Simulation summary

Formula; Space group; Theory; HSE06 bulk modulus [GPa]; Elastic shear modulus μ at the HSE06 level [GPa]; Modulus of elasticity (HSE06) [GPa]; Average sound velocity [km/s]; Minimum shear modulus [GPa]
CdBeTe2; Pna21, #33; HSE06+D3; 55; 26; 66; 2.33; 20.5